First-principles data

With GGA-PBEsol, we obtain for Co2MgSrSi2 in P-3m1, trigonal a total magnetic moment per formula unit of 0.17 μB.
Calculations on Ir2Y5 in C2/c, monoclinic with r2SCAN meta-GGA yield a total magnetic moment per formula unit of 0.00 μB.
Calculations on Na4MnOF4 in P4/nmm with r2SCAN meta-GGA yield a net magnetic moment of 0.00 μB/formula unit.
Calculations on Pu2CuLiS5 in Cmc21, orthorhombic with r2SCAN meta-GGA yield a magnetic moment per formula unit of 0.00 μB.